First-principles data

According to r²SCAN, Te4Zr5 (No. 87) (for T = 600 K) has a 50% thermal conductivity accumulation frequency of 46 cm-1 and a 90% thermal conductivity accumulation frequency of 116 cm-1.
According to r²SCAN, H3In2O9P3 (No. 176) (for T = 300 K) has a 50% thermal conductivity accumulation frequency of 41 cm-1 and a 90% thermal conductivity accumulation frequency of 76 cm-1.
At the r2SCAN+rVV10 level, Ba4SeS3 (Cmmm) (at 300 K) shows a 50% thermal conductivity accumulation frequency of 38 cm-1 and a 90% thermal conductivity accumulation frequency of 84 cm-1.
According to r2SCAN+rVV10, ScInTe3 (Cmc21) (at 300 K) has a 50% thermal conductivity accumulation frequency of 28 cm-1 and a 90% thermal conductivity accumulation frequency of 63 cm-1.